| compound | space group | system | theory | result |
|---|---|---|---|---|
| Zr4PdAu | I422 | - | r2SCAN meta-GGA | density 8.961 g/cc; average nearest-neighbor distance 2.832 Å; unit-cell edge length a 6.752 Å; c 5.433 Å; ⟨d⟩ from the Au site to its 10 NNs 2.855 Å |
| tetragonal niobium gallium antimonide Nb5GaSb2 | I4/mcm, No. 140 | Sb(3d5/2) photoemission peak | HSE06 hybrid DFT | core-electron binding energy (CEBE) measured from the Fermi level 525.60 eV |
| trigonal mercury palladium chloride HgPdCl6 | P-31c, No. 163 | - | r2SCAN + spin-orbit coupling | r²SCAN energy gap with spin-orbit interaction 1.32 eV |
| SrLaPt2Ga2 | P-3m1 | - | r2SCAN meta-GGA | ε2^inter(0.5 eV) 56; ε2^inter(0.75 eV) 52; ε2^inter(1 eV) 35; ε2^inter(1.25 eV) 21; ε2^inter(1.5 eV) 15; ε2^inter(2 eV) 7.0 |
| SrBe2H6 | C2/m | - | r2SCAN meta-GGA | electron effective mass at 6° from [101] 0.38 m0; electron effective mass at 2° from [10−1] 0.42 m0; electron effective mass along the b axis 0.64 m0 |
| monoclinic intermetallic Y3Mg4Al2 | C2/m, No. 12 | - | PET-OMat-S (machine-learned potential) | formation enthalpy -0.21 eV per atom |
| hexagonal intermetallic CaAu3Al2 | P6/mmm, No. 191 | - | DFT (PBEsol) | mean atomic volume 19.1 Å³/atom |
| trigonal InSbCl6 | P312, No. 149 | - | BEEF-vdW | lowest zone-center optical phonon frequency (negative if imaginary) 41.32 cm^-1 |